When Ba₃In (No. 176) (gap: HSE06, wavelength: 365, period: 100, width: 30, height: 150) is calculated with Meep, on PBEsol, the wire-grid extinction ratio (ER) at λ = 365 nm is 17.0 dB and the wire-grid transmission for the passed polarisation at 365 nm is 62 %.
We ran Meep, on r2SCAN+rVV10 with the gap of G0W0 from r2SCAN on Cd2SbAs3 (C2) (gap: G0W0, wavelength: 365, period: 100, width: 30, height: 150) and found that its wire-grid extinction ratio (ER) at λ = 365 nm is 44.9 dB and its wire-grid transmission for the passed polarisation at 365 nm is 61 %.
When Cu₂CdGeTe₂Se₂ (No. 5) is calculated with Meep, on r2SCAN+rVV10 with the gap of HSE06, the wire-grid extinction ratio (ER) at λ = 365 nm is 17.6 dB and the wire-grid transmission for the passed polarisation at 365 nm is 72 %.
We ran Meep, on r2SCAN with the gap of HSE06 on Li4IrO4 (I4/m) and found that its wire-grid extinction ratio (ER) at λ = 365 nm is 1.7 dB and its wire-grid transmission for the passed polarisation at 365 nm is 91 %.